DFT results

Q: What does r2SCAN give for LuSi (Cmcm)?
A: The width of the hyperbolic range of photon energy is 0.52 eV, the chroma C* is 4, the lightness L* is 71, the redness a* is -1, the yellowness b* is -4 and the least plasma energy over polarisations is 2.46 eV.